Computed values

* CaFI on Mo0.25W0.75Se2: r²SCAN+rVV10 with HSE06 band edges (remark: this method failed a lab check: barrier for holes) hole barrier from the lower sheet into the upper 1.70 eV
* monoclinic Ce2Tl3RbS6 [No. 12]: r²SCAN+rVV10 shifted to the HSE06 gap refractive index at long wavelengths 2.69, electronic permittivity 7.25, refractive index at 589 nm 2.77, birefringence at long wavelengths 0.351, birefringence at 589 nm 0.158, onset of direct absorption at 1 per μm 1.51 eV
* Ga2PSb [R3m]: BEEF-vdW volume 25.7 Å³ per atom
* Zn2SeTe [Pmc21]: DFT-LDA mean electron effective mass 0.08 electron masses
* trigonal SnAlO3 [No. 162], 600 K: r2SCAN meta-GGA median free path (heat carriers) 72 nm, median speed (heat carriers) 3.7 km/s, median lifetime (heat carriers) 16 ps
* tetragonal Fe2ThGe2 [No. 139]: r²SCAN + spin-orbit coupling orbital moments (spins along [1 −1 0], Fe) 0.097 μB, orbital moments (spins along c, Fe) 0.080 μB
* tetragonal RhMnBaAs2 [No. 119]: r²SCAN + spin-orbit coupling magnetic anisotropy constant 0.39 MJ/m³, magnetic anisotropy energy 0.27 meV per magnetic atom
* trigonal Hg5MgSeTe5 [No. 156]: DFT-LDA volume 32.3 Å³ per atom
* orthorhombic calcium indate [No. 62]: r2SCAN meta-GGA electron Frohlich coupling 1.59, electron polaron binding 91 meV, electron polaron mass 0.38 m_e, mean longitudinal polar phonon 56 meV
* a-(In2O3)0.65(Ga2O3)0.35: r²SCAN+rVV10 (remark: a learned potential made the glass) mean Born charge (Ga) 2.95 e, mean Born charge (In) 3.26 e, mean Born charge (O) -2.10 e
* Ba2Ru3B5 [C2]: r2SCAN meta-GGA states at the Fermi level per eV per atom of its element (Ba 5d) 0.29, states at the Fermi level per eV per atom of its element (Ru 4d) 0.50, states at the Fermi level per eV per atom of its element (B 2p) 0.17
* CaMg2PAs [Cm]: rev-vdW-DF2 computed band gap 1.30 eV
* cubic GaCr3C [No. 221], (1 1 1) surface plane, top layer Cr3Ga, then C: r2SCAN meta-GGA work function 4.55 eV
* MnZn2Ga [P4/mmm]: r²SCAN+DMFT at 600 K with a fixed double counting, paramagnetic paramagnet's gap by DMFT 0.0 eV, largest instantaneous local moment along one axis by DMFT 2.88 μB, lasting local moment by DMFT 2.47 μB
* orthorhombic ordered Mg0.5Zn0.5O [No. 26]: r2SCAN meta-GGA (remark: signs depend on the cell's orientation) second-harmonic coefficient (d33) 5.85 pm/V, second-harmonic coefficient (d31) -1.73 pm/V, second-harmonic coefficient (d32) -1.65 pm/V
* cubic GaIrTi2 [No. 216]: r2SCAN meta-GGA electrons per atom (filled shells, Ti 3d) 2.9, band centre from the Fermi level (filled shells, Ti 3d) -1.84 eV, electrons per atom (filled shells, Ir 5d) 8.0, band centre from the Fermi level (filled shells, Ir 5d) -3.27 eV, electrons per atom (filled shells, Ga 4s) 1.2, band centre from the Fermi level (filled shells, Ga 4s) -7.52 eV